Computed values

## Cd2GeP4 (space group #62)
r2SCAN with spin–orbit coupling results
remark: The undoped crystal's own electrons and holes change the coefficient by 10 μV/K or more up to 10¹⁸ per cm³ at 900 K, and the second set's often at heavier doping and lower temperature too. Those values hang on the gap, and on giving electrons and holes the same relaxation time. r2SCAN usually makes a gap too narrow. HSE06 gives these bands a gap of 1.26 eV
intrinsic Seebeck coefficient at 600 K with DOS scattering: -105 μV/K
intrinsic Seebeck coefficient at 900 K with DOS scattering: -42 μV/K